CaCuN in P4/mmm, no. 123 / r²SCAN / abs(CQ) for Cu: 51.5 MHz / Cu NQR frequency ν_NQR (highest line): 25.8 MHz / zz component of the N electric-field-gradient tensor in its principal axis system: 3.96 ×10²¹ V/m² / EFG asymmetry parameter η at the N site: 0.00 / abs(CQ) for N: 1.96 MHz / N NQR frequency ν_NQR (highest line): 1.47 MHz